Calculated properties

compound & symmetry & functional & result \\
\hline
BaGaGeF & P4/nmm & SG4 & unit cell volume 170.8 Å³; number of formula units Z 2 \\
HgCdZn6Se8 & P-42m & DFT-PBEsol & unit cell volume 380.4 Å³; number of formula units Z 1 \\
MgAgInSeS$_{2}$ & Cm, No. 8 & DFT (r2SCAN) & unit cell volume 300.6 Å³; number of formula units Z 2; volume per atom 25.05 Å³ \\
Ti$_{3}$CoOs & I4mm, No. 107 & DFT-PBEsol & unit cell volume (10 atoms) 140.1 Å³ \\
ZrTaC$_{2}$ & P4/mmm, No. 123 & DFT-PBEsol & unit cell volume (4 atoms) 46.98 Å³; volume per atom 11.74 Å³ \\
Hg$_{4}$Se$_{2}$STe & Pm, No. 6 & DFT (LDA) & unit cell volume 227.3 Å³; number of formula units Z 1 \\
TiCrC$_{2}$ & R$\bar{3}$m, No. 166 & DFT-PBE & unit cell volume (hexagonal axes) 110.5 Å³; number of atoms in the cell 12; volume per atom 9.212 Å³ \\
Mg$_{2}$Hg$_{2}$Se$_{2}$TeS & Pm, No. 6 & PET-OMat-S (machine-learned potential) & unit cell volume 234.7 Å³; number of atoms in the cell 8 \\
CuInSeS & Cc & DFT (r2SCAN) & unit cell volume (16 atoms) 365.1 Å³; volume per atom 22.82 Å³ \\
Ta$_{3}$Sn & Pm$\bar{3}$n, No. 223 & DFT-PBE & unit cell volume (Z = 2) 150.8 Å³; volume per atom 18.85 Å³ \\
InAl$_{7}$As$_{7}$P & Cm, No. 8 & DFT-PBEsol & unit cell volume 742.6 Å³; number of formula units Z 2 \\
Y$_{3}$ScAl$_{4}$O$_{12}$ & Pm, No. 6 & SevenNet-0 (machine-learned potential) & unit cell volume (Z = 1) 205.5 Å³ \\
MgHgZn$_{2}$Te$_{4}$ & P$\bar{4}$m2, No. 115 & DFT (r2SCAN) & unit cell volume 252.0 Å³; number of formula units Z 1; volume per atom 31.50 Å³ \\
Hg2ZnTe3 & Cc & DFT (r2SCAN) & unit cell volume (24 atoms) 790.1 Å³ \\
AgCo4Se8 & F-43m & DFT (r2SCAN) & unit cell volume 1022 Å³; number of atoms in the cell 52 \\
LiCr$_{5}$Se$_{8}$ & Cm, No. 8 & DFT (r2SCAN) & unit cell volume (28 atoms) 619.4 Å³; volume per atom 22.12 Å³ \\
perovskite ErScO$_{3}$ & - & DFT-PBE & unit cell volume 245.8 Å³; number of formula units Z 4; volume per atom 12.29 Å³ \\
nickel & - & DFT-PBE & unit cell volume (4 atoms) 43.59 Å³ \\
Hf$_{2}$ZrGa$_{3}$Al$_{6}$ & Fmmm, No. 69 & PET-OMat-S (machine-learned potential) & unit cell volume 838.5 Å³; number of formula units Z 4; volume per atom 17.47 Å³ \\
MnFeO$_{3}$ & P$\bar{1}$, No. 2 & r2SCAN+U & unit cell volume (Z = 2) 102.1 Å³; volume per atom 10.21 Å³ \\
MgHg$_{2}$S$_{3}$ & Cmc2$_{1}$, No. 36 & DFT-PBEsol & unit cell volume (Z = 4) 586.4 Å³ \\
InGaAl4Sb6 & P3m1 & DFT-PBEsol & unit cell volume (Z = 1) 359.0 Å³; volume per atom 29.91 Å³ \\
Ta$_{9}$Bi & Pmmn, No. 59 & r2SCAN+rVV10 & unit cell volume (Z = 2) 396.8 Å³ \\
VIr2Zn & P4/mmm & DFT-PBEsol & unit cell volume (Z = 1) 53.99 Å³ \\